Calculated properties

formula	symmetry	method	result
PtCu5Ga2	Pbam	DFT-r2SCAN	average QTAIM charge of Pt -0.95 e; average QTAIM charge of Cu 0.02 e; average QTAIM charge of Ga 0.43 e
orthorhombic Hf4 Ni3 Pt1	Pmm2	DFT-r2SCAN	average QTAIM charge of Hf 1.58 e; average QTAIM charge of Ni -1.43 e; average QTAIM charge of Pt -2.02 e
monoclinic Bi2 In3 Mg2	C2/m	r2SCAN+rVV10	average QTAIM charge of Mg 1.45 e; average QTAIM charge of In -0.26 e; average QTAIM charge of Bi -1.05 e
cubic Ag3 S4 Ti1	P-43m	r2SCAN+rVV10	average QTAIM charge of Ag 0.44 e; average QTAIM charge of Ti 1.71 e; average QTAIM charge of S -0.76 e
triclinic Ni1 Rh2 Ru3	P-1	DFT-r2SCAN	average QTAIM charge of Ni 0.11 e; average QTAIM charge of Ru 0.08 e; average QTAIM charge of Rh -0.18 e
monoclinic Cl3 H1 Sn1	P21/c	r2SCAN+rVV10	average QTAIM charge of Sn 1.34 e; average QTAIM charge of H 0.37 e; average QTAIM charge of Cl -0.57 e
monoclinic Ag1 Ge1 Te4	P21/m	r2SCAN+rVV10	average QTAIM charge of Ag 0.18 e; average QTAIM charge of Ge 0.39 e; average QTAIM charge of Te -0.14 e
monoclinic Hf1 N5 Sc5	C2/m	DFT-r2SCAN	average QTAIM charge of Sc 1.65 e; average QTAIM charge of Hf 2.22 e; average QTAIM charge of N -1.97 e
tetragonal Ga1 Pt2 Y1 Zn1	I-4m2	DFT-r2SCAN	average QTAIM charge of Y 1.87 e; average QTAIM charge of Pt -1.43 e; average QTAIM charge of Zn 0.43 e; average QTAIM charge of Ga 0.55 e
tetragonal Cu4 Si6 Zr3	I4/mmm	DFT-r2SCAN	average QTAIM charge of Zr 1.51 e; average QTAIM charge of Cu -0.29 e; average QTAIM charge of Si -0.56 e
triclinic C7H8O9PbS	P-1	r2SCAN+rVV10	average QTAIM charge of Pb 1.56 e; average QTAIM charge of H 0.50 e; average QTAIM charge of C 0.39 e; average QTAIM charge of O -1.30 e; average QTAIM charge of S 3.36 e
tetragonal As1 Ca2 H1	P4/nmm	DFT-r2SCAN	average QTAIM charge of Ca 1.41 e; average QTAIM charge of As -2.04 e; average QTAIM charge of H -0.77 e
rhombohedral B2 Ca3 Ni6 Pt1	R-3m	DFT-r2SCAN	average QTAIM charge of Ca 1.31 e; average QTAIM charge of Ni -0.32 e; average QTAIM charge of Pt -1.37 e; average QTAIM charge of B -0.31 e
monoclinic Au8 In2 Mn1	C2/m	DFT-r2SCAN	average QTAIM charge of Mn 1.01 e; average QTAIM charge of Au -0.34 e; average QTAIM charge of In 0.87 e
SrPd2B2C	I4/mmm	DFT-r2SCAN	average QTAIM charge of Sr 1.44 e; average QTAIM charge of Pd -0.33 e; average QTAIM charge of B 0.82 e; average QTAIM charge of C -2.43 e
monoclinic Ir1 Ru3 V2	P2/m	DFT-r2SCAN	average QTAIM charge of V 1.14 e; average QTAIM charge of Ru -0.56 e; average QTAIM charge of Ir -0.60 e
tetragonal Ba8 Ca3 Nb5 O24	I4/mmm	DFT-r2SCAN	average QTAIM charge of Ba 1.60 e; average QTAIM charge of Ca 1.56 e; average QTAIM charge of Nb 2.82 e; average QTAIM charge of O -1.32 e
cubic Ca1 S4 Sc2	Fd-3m	DFT-r2SCAN	average QTAIM charge of Ca 1.53 e; average QTAIM charge of Sc 1.91 e; average QTAIM charge of S -1.34 e
tetragonal Ag1 Al1 Pd1 Pt1	P4mm	DFT-r2SCAN	average QTAIM charge of Pd -0.97 e; average QTAIM charge of Pt -1.31 e; average QTAIM charge of Ag 0.13 e; average QTAIM charge of Al 2.14 e
orthorhombic Cd1 Pd5	Cmmm	DFT-r2SCAN	average QTAIM charge of Pd -0.11 e; average QTAIM charge of Cd 0.56 e
orthorhombic La4 Rh3 Si1	Pmm2	DFT-r2SCAN	average QTAIM charge of La 1.29 e; average QTAIM charge of Rh -1.38 e; average QTAIM charge of Si -1.03 e
orthorhombic Al4 Ir1 Rh3	Pmmm	DFT-r2SCAN	average QTAIM charge of Rh -2.01 e; average QTAIM charge of Ir -2.59 e; average QTAIM charge of Al 2.15 e
tetragonal Cd1 Ge2 Mg1 P4	I-4	DFT-r2SCAN	average QTAIM charge of Mg 1.62 e; average QTAIM charge of Cd 0.63 e; average QTAIM charge of Ge 0.79 e; average QTAIM charge of P -0.95 e
tetragonal Co2 Hf1 Mg1	P4/mmm	DFT-r2SCAN	average QTAIM charge of Mg 1.55 e; average QTAIM charge of Hf 1.31 e; average QTAIM charge of Co -1.43 e
orthorhombic Ge3 La2 Pd3	Pmmn	DFT-r2SCAN	average QTAIM charge of La 1.60 e; average QTAIM charge of Pd -0.71 e; average QTAIM charge of Ge -0.36 e
monoclinic Al4 Ge2 Mo1 W2	C2	DFT-r2SCAN	average QTAIM charge of W -1.28 e; average QTAIM charge of Mo -1.41 e; average QTAIM charge of Al 1.43 e; average QTAIM charge of Ge -0.87 e
monoclinic La2 Rh2 Zn3	C2/m	DFT-r2SCAN	average QTAIM charge of La 1.36 e; average QTAIM charge of Rh -1.11 e; average QTAIM charge of Zn -0.17 e
monoclinic Bi1 Mg1 O5 Ti1	P21/c	DFT-r2SCAN	average QTAIM charge of Bi 2.21 e; average QTAIM charge of Mg 1.77 e; average QTAIM charge of Ti 2.25 e; average QTAIM charge of O -1.25 e
orthorhombic Al2 La6 Sn1	Immm	DFT-r2SCAN	average QTAIM charge of La 0.82 e; average QTAIM charge of Al -1.44 e; average QTAIM charge of Sn -2.02 e
orthorhombic Ba1 Ga2 Sn1 Zn1	Imm2	DFT-r2SCAN	average QTAIM charge of Ba 1.23 e; average QTAIM charge of Zn -0.20 e; average QTAIM charge of Ga -0.33 e; average QTAIM charge of Sn -0.36 e
monoclinic K3 Pu1 Sb2 Te6	C2/m	r2SCAN+rVV10	average QTAIM charge of K 0.79 e; average QTAIM charge of Pu 1.61 e; average QTAIM charge of Sb 0.75 e; average QTAIM charge of Te -0.91 e
orthorhombic Ca1 Ga2 Ge1	Pnma	DFT-r2SCAN	average QTAIM charge of Ca 1.39 e; average QTAIM charge of Ga -0.38 e; average QTAIM charge of Ge -0.63 e